[SevenNet-0 (machine-learned potential)] α-Si3N4 [P31c]: conventional cell volume = 298.8 Å³, number of formula units Z = 4, volume per atom = 10.67 Å³
[DFT (PBEsol)] ScAgZr2O6 [I-42m]: volume of the unit cell (20 atoms) = 248.4 Å³
[DFT (PBEsol)] BeZnSe2 [I-42d]: unit cell volume (16 atoms) = 310.2 Å³
[DFT-LDA] Si3Ge5 [P-43m]: cell volume V = 167.0 Å³, number of atoms in the cell = 8, volume per atom = 20.88 Å³
[r²SCAN+rVV10] Zr3Ni2Si3Ge [Cm]: unit cell volume = 278.4 Å³, number of atoms in the cell = 18
[DFT (PBEsol)] Ru9Co [P-6m2]: conventional cell volume (10 atoms) = 130.5 Å³
[r2SCAN meta-GGA] Li5Rh3In8 [Pm-3m]: unit cell volume = 276.2 Å³, number of formula units Z = 1
[r2SCAN meta-GGA] Ag2CrGaO4 [C2/m]: volume of the unit cell = 191.8 Å³, number of atoms in the cell = 16
[r2SCAN meta-GGA] W3Al [P4/mmm]: unit cell volume = 62.45 Å³, number of formula units Z = 1
[DFT (PBE)] MnV3Fe4Co4Si4 [P-43m]: conventional cell volume (Z = 1) = 179.4 Å³
[r²SCANh] Ca2HgGe [I4/mmm] (remark: doubtful): volume of the conventional unit cell = 202.4 Å³, number of formula units Z = 2
[DFT (PBEsol)] Rb2PtI6 [Fm-3m]: cell volume V (36 atoms) = 1384 Å³, volume per atom = 38.44 Å³
[PET-MAD-S 1.6+D3(BJ) (machine-learned potential)] BaCu2GeSe4 [I222]: cell volume V (Z = 2) = 402.5 Å³
[r²SCAN+D4] Tl2Te3 [Cc]: unit cell volume (20 atoms) = 723.4 Å³
[r2SCAN meta-GGA] Sr3MgSn6 [R-3c]: unit cell volume (hexagonal axes) = 1831 Å³, number of formula units Z = 6, volume per atom = 30.51 Å³
[HSEsol] Sn5TeS4 [Cmc21]: unit-cell volume = 1018 Å³, number of formula units Z = 4